According to r2SCAN + spin-orbit coupling, NbCu3O4 in I-42m (remark: The undoped crystal's own electrons and holes change the coefficient by 10 μV/K or more up to 10²¹ per cm³ at 300 K, up to 10²¹ at 600 K and up to 10²¹ at 900 K, and the second set's often at heavier doping and lower temperature too. Those values, of which some even have their sign reversed, hang on the overlap, and on giving electrons and holes the same relaxation time. r2SCAN can close a real gap. HSE06 gives these bands a gap of 1.35 eV) has a S_undoped(300 K) of -39 μV/K, a S_undoped(600 K) of -71 μV/K and a S_undoped(900 K) of -85 μV/K.
At the r2SCAN level, glassy SiO2-BaO (molar ratio 91:9) (remark: a learned potential made the glass) shows a static relative permittivity of 4.894.
According to r2SCAN, Hf3Ba4O10 in I4/mmm has a ν of the strongest IR band of 250 1/cm, an I_IR of the strongest band of 3863 km/mol, a total integrated IR intensity of 18370 km/mol and a wavenumber of the highest-lying longitudinal polar phonon of 683 1/cm.
According to r2SCAN+rVV10, the Fm-3m Ag(100)/Fm-3m KBr(100) interface (remark: this method failed a lab check: work of separation) has an interfacial work of separation of 0.382 J m-2.
According to r2SCAN+rVV10, Ca4Se3S in P2/c has a lattice vibrational free energy at 50 K of 31 meV per atom, a lattice vibrational free energy at 100 K of 27 meV per atom, a lattice vibrational free energy at 200 K of 10 meV per atom, a lattice vibrational free energy at 298 K of -19 meV per atom, a lattice vibrational free energy at 600 K of -151 meV per atom and a lattice vibrational free energy at 1000 K of -384 meV per atom.
At the r2SCAN+rVV10 with HSE06 band edges level, As on S's site in CsCuS4 in P212121 (site 4a at 0.15 0.36 0.85) shows a zero-phonon energy for hole capture at a centre of charge -1 of 1.48 eV, a relaxation energy E_rel (hole capture, initial charge -1) of 0.28 eV, a mean phonon energy E_ph for capture of a hole by the -1 charge state of 22 meV, a Huang–Rhys factor S (lower bound, hole capture, q = -1) of 12.8, a classical activation barrier to radiationless hole capture at a centre of charge -1 of 1.28 eV and an emission peak energy for radiative hole capture in charge state -1 of 1.20 eV.
According to HSE06 + spin-orbit coupling, electron transport in ZnCd2MgO4 in Imma has a Seebeck coefficient (1e+18 cm⁻³ doping, 900 K) of -444 μV/K, a Seebeck coefficient (1e+19 cm⁻³ doping, 900 K) of -251 μV/K and a Seebeck coefficient (1e+20 cm⁻³ doping, 900 K) of -93 μV/K.
At the r2SCAN level, Os2CeSi2 in I4/mmm shows a V_zz(Si) of 2.25 ×10²¹ V/m² and an EFG asymmetry parameter η at the Si site of 0.00.
At the r2SCAN level, Cs2SbF5 in Cmcm shows a NN Sb–F separation of 1.97 Å and a NN Cs–F separation of 2.95 Å.
At the PBEsol with the coupling to phonons level, In7Y in Fm-3m shows an electronic specific heat coefficient γ of 14.48 mJ/(mol K²).
According to r2SCAN+rVV10, Cd3Zn2TeSe4 in Imm2 has a V_zz(Zn) of -0.61 ×10²¹ V/m², an EFG asymmetry parameter η at the Zn site of 0.12, a modulus of the zinc nuclear quadrupole coupling e²Qq/h of 1.81 MHz, a highest-frequency Zn NQR line of 0.541 MHz, a V_zz(Te) of -12.0 ×10²¹ V/m² and an EFG asymmetry parameter η at the Te site of 0.27.
According to r2SCAN + spin-orbit coupling, hole transport in MgS in R3m has a Seebeck coefficient (1e+18 cm⁻³ doping, 300 K) of 640 μV/K, a Seebeck coefficient (1e+19 cm⁻³ doping, 300 K) of 443 μV/K, a Seebeck coefficient (1e+20 cm⁻³ doping, 300 K) of 256 μV/K and a Seebeck coefficient (1e+21 cm⁻³ doping, 300 K) of 120 μV/K.
At the r2SCAN level, the neutral V(Sr) defect in CuSrSeF in P4/nmm (in the strontium-rich limit) shows an unrelaxed defect formation energy of 6.19 eV and a ΔM_net of 0.0 μB.
At the r2SCAN+U level, CaPuGe2O7 in C2 shows an enthalpy of formation of -2.7 eV/atom.
At the r2SCAN+U level, CoSbO4 in Cmmm shows a band gap pressure coefficient of 17.9 meV/GPa, a calculated hydrostatic deformation potential of the gap (dE_g/dlnV) of -4.24 eV, a calculated dE_g^dir/d ln V of -4.24 eV and an inverse volume compressibility of 237 GPa.
According to HSE06 + spin-orbit coupling, electron transport in Ca3SiO in Imma has a (PF/τ)_max (300 K) of 4.9 ×10¹⁰ W/(m K² s), a (PF/τ)_max (600 K) of 13 ×10¹⁰ W/(m K² s) and a (PF/τ)_max (900 K) of 22 ×10¹⁰ W/(m K² s).
According to HSE06, LaKSe2 in P6_3/mmc has a calculated minimum direct band gap of 3.33 eV and a calculated band gap including spin-orbit coupling of 2.91 eV.
At the PBEsol level, AuNiPdTi in I-4m2 (remark: without LO-TO splitting) shows a highest-frequency Γ mode without LO–TO splitting of 232 1/cm.
According to HSE06, NiNbCs2S4 in Fddd has a calculated bandgap of 2.6 eV.
At the HSE06 level, Rh2FeBa4O9 in P321 shows a calculated bandgap of 1.4 eV.
According to r2SCAN, PdScLiGe in P-43m ((111) in-plane biaxial strain of -1%) (remark: doubtful: the cells may differ in a second way, such as a distortion that only some of them made, so their differences needn't come from the stated change) has a minimum first-shell coordination distance d_min of Ge of 2.462 Å and a d_max from Ge to its first coordination shell of 2.910 Å.
According to r2SCAN, MgHfAgB3 in P-3m1 has an incompressibility of 141 GPa.
According to r2SCAN, ZnNi4La2Si3 in P-4m2 has a PDOS(E_F) of lanthanum 5d orbitals per eV per atom of La of 0.62, a PDOS(E_F) of lanthanum 4f orbitals per eV per atom of La of 0.075, a PDOS(E_F) of nickel 3d orbitals per eV per atom of Ni of 0.54, a PDOS(E_F) of zinc 3d orbitals per eV per atom of Zn of 0.013 and a PDOS(E_F) of silicon 3p orbitals per eV per atom of Si of 0.43.
At the r2SCAN with HSE06 band edges level, Na vacancy in Na4CdU3N8 in R-3m (site 9e at 0.5 0 0, in equilibrium with the phases into which the crystal would decompose) shows a defect formation energy at the valence band maximum (q = +3) of 2.15 eV, a defect formation energy at the valence band maximum (q = +2) of 2.18 eV and a defect formation energy at the valence band maximum (q = -1) of 2.58 eV.